DFT results

Calculations on holes in antipolar orthorhombic ZrO₂ with HSE06+SOC yield a Seebeck coefficient α for a doping density of 1e+18/cm³ at 900 K of 774 μV/K, a Seebeck coefficient α for a doping density of 1e+19/cm³ at 900 K of 576 μV/K, a Seebeck coefficient α for a doping density of 1e+20/cm³ at 900 K of 377 μV/K and a Seebeck coefficient α for a doping density of 1e+21/cm³ at 900 K of 178 μV/K.

Calculations on electron carriers in Hg₂Cr₂O₈·H₂O (C2/c, monoclinic) with r2SCAN+SOC yield a Seebeck coefficient α for a doping density of 1e+18/cm³ at 900 K of -798 μV/K, a Seebeck coefficient α for a doping density of 1e+19/cm³ at 900 K of -599 μV/K, a Seebeck coefficient α for a doping density of 1e+20/cm³ at 900 K of -401 μV/K and a Seebeck coefficient α for a doping density of 1e+21/cm³ at 900 K of -202 μV/K.

With r2SCAN+SOC, we obtain for electron carriers in Ba₂BiSbS₅ (Cmc2₁, orthorhombic) (remark: The undoped crystal's own electrons and holes change the coefficient by 10 μV/K or more up to 10¹⁹ per cm³ at 300 K, up to 10²⁰ at 600 K and up to 10²⁰ at 900 K, and the second set's often at heavier doping and lower temperature too. Those values, of which some even have their sign reversed, hang on the gap, and on giving electrons and holes the same relaxation time. r2SCAN can close a real gap. HSE06 gives these bands a gap of 0.22 eV) a Seebeck coefficient α for a doping density of 1e+18/cm³ at 900 K of 26 μV/K, a Seebeck coefficient α for a doping density of 1e+20/cm³ at 900 K of -39 μV/K and a Seebeck coefficient α for a doping density of 1e+21/cm³ at 900 K of -76 μV/K.

With HSE06+SOC, we obtain for electron carriers in BiAuSeS (R3m, rhombohedral) a Seebeck coefficient α for a doping density of 1e+18/cm³ at 900 K of -217 μV/K, a Seebeck coefficient α for a doping density of 1e+19/cm³ at 900 K of -303 μV/K and a Seebeck coefficient α for a doping density of 1e+20/cm³ at 900 K of -145 μV/K.

With r2SCAN+SOC, we obtain for electrons in SrH4P2O6 (P-1) a Seebeck coefficient α for a doping density of 1e+18/cm³ at 900 K of -800 μV/K, a Seebeck coefficient α for a doping density of 1e+19/cm³ at 900 K of -602 μV/K, a Seebeck coefficient α for a doping density of 1e+20/cm³ at 900 K of -404 μV/K and a Seebeck coefficient α for a doping density of 1e+21/cm³ at 900 K of -205 μV/K.

Calculations on electron carriers in B1 CsI with r2SCAN+SOC yield a Seebeck coefficient α for a doping density of 1e+18/cm³ at 900 K of -579 μV/K, a Seebeck coefficient α for a doping density of 1e+19/cm³ at 900 K of -386 μV/K, a Seebeck coefficient α for a doping density of 1e+20/cm³ at 900 K of -224 μV/K and a Seebeck coefficient α for a doping density of 1e+21/cm³ at 900 K of -110 μV/K.

With r2SCAN+SOC, we obtain for holes in Ba₃Pt₂ZrO₉ (P6₃/mmc, hexagonal) a Seebeck coefficient α for a doping density of 1e+18/cm³ at 900 K of 802 μV/K, a Seebeck coefficient α for a doping density of 1e+19/cm³ at 900 K of 604 μV/K, a Seebeck coefficient α for a doping density of 1e+20/cm³ at 900 K of 406 μV/K and a Seebeck coefficient α for a doping density of 1e+21/cm³ at 900 K of 207 μV/K.

With r2SCAN+SOC, we obtain for electron carriers in ZnInGaSe₃S (P1, triclinic) a Seebeck coefficient α for a doping density of 1e+18/cm³ at 900 K of -429 μV/K, a Seebeck coefficient α for a doping density of 1e+19/cm³ at 900 K of -239 μV/K and a Seebeck coefficient α for a doping density of 1e+20/cm³ at 900 K of -96 μV/K.

Calculations on electron carriers in NdRuAsO (P4/nmm, tetragonal) with HSE yield a Seebeck coefficient α for a doping density of 1e+18/cm³ at 900 K of 5 μV/K, a Seebeck coefficient α for a doping density of 1e+19/cm³ at 900 K of 5 μV/K, a Seebeck coefficient α for a doping density of 1e+20/cm³ at 900 K of 5 μV/K and a Seebeck coefficient α for a doping density of 1e+21/cm³ at 900 K of 6 μV/K.

With r2SCAN+SOC, we obtain for holes in Pb₂As₃O₆Br (P2₁/m, monoclinic) a Seebeck coefficient α for a doping density of 1e+18/cm³ at 900 K of 773 μV/K, a Seebeck coefficient α for a doping density of 1e+19/cm³ at 900 K of 575 μV/K, a Seebeck coefficient α for a doping density of 1e+20/cm³ at 900 K of 377 μV/K and a Seebeck coefficient α for a doping density of 1e+21/cm³ at 900 K of 186 μV/K.

With r2SCAN+SOC, we obtain for holes in Y(SeO₃)F (P2₁/m, monoclinic) a Seebeck coefficient α for a doping density of 1e+18/cm³ at 900 K of 790 μV/K, a Seebeck coefficient α for a doping density of 1e+19/cm³ at 900 K of 591 μV/K, a Seebeck coefficient α for a doping density of 1e+20/cm³ at 900 K of 393 μV/K and a Seebeck coefficient α for a doping density of 1e+21/cm³ at 900 K of 196 μV/K.

With HSE06+SOC, we obtain for holes in KAlAs₂O₇ (P-1, triclinic) (remark: The holes are so heavy that they may hop rather than move in bands, which the calculation assumes) a Seebeck coefficient α for a doping density of 1e+18/cm³ at 900 K of 795 μV/K, a Seebeck coefficient α for a doping density of 1e+19/cm³ at 900 K of 596 μV/K, a Seebeck coefficient α for a doping density of 1e+20/cm³ at 900 K of 398 μV/K and a Seebeck coefficient α for a doping density of 1e+21/cm³ at 900 K of 199 μV/K.

Calculations on holes in C₅H₇O₂Tl (Iba2, orthorhombic) with r2SCAN+SOC (remark: The holes are so heavy that they may hop rather than move in bands, which the calculation assumes) yield a Seebeck coefficient α for a doping density of 1e+18/cm³ at 900 K of 839 μV/K, a Seebeck coefficient α for a doping density of 1e+19/cm³ at 900 K of 640 μV/K, a Seebeck coefficient α for a doping density of 1e+20/cm³ at 900 K of 442 μV/K and a Seebeck coefficient α for a doping density of 1e+21/cm³ at 900 K of 242 μV/K.

With HSE06+SOC, we obtain for electron carriers in Cs₂Hg₃Ge₂S₈ (P-1, triclinic) a Seebeck coefficient α for a doping density of 1e+18/cm³ at 900 K of -533 μV/K, a Seebeck coefficient α for a doping density of 1e+19/cm³ at 900 K of -338 μV/K, a Seebeck coefficient α for a doping density of 1e+20/cm³ at 900 K of -171 μV/K and a Seebeck coefficient α for a doping density of 1e+21/cm³ at 900 K of -72 μV/K.

Calculations on electrons in ScAlF6 (Fm-3m) with HSE06+SOC (remark: The electrons are so heavy that they may hop rather than move in bands, which the calculation assumes) yield a Seebeck coefficient α for a doping density of 1e+18/cm³ at 900 K of -923 μV/K, a Seebeck coefficient α for a doping density of 1e+19/cm³ at 900 K of -724 μV/K, a Seebeck coefficient α for a doping density of 1e+20/cm³ at 900 K of -526 μV/K and a Seebeck coefficient α for a doping density of 1e+21/cm³ at 900 K of -326 μV/K.

With r2SCAN+SOC, we obtain for electron carriers in ZnScRhO₄ (Imma, orthorhombic) a Seebeck coefficient α for a doping density of 1e+18/cm³ at 900 K of -605 μV/K, a Seebeck coefficient α for a doping density of 1e+19/cm³ at 900 K of -416 μV/K, a Seebeck coefficient α for a doping density of 1e+20/cm³ at 900 K of -237 μV/K and a Seebeck coefficient α for a doping density of 1e+21/cm³ at 900 K of -131 μV/K.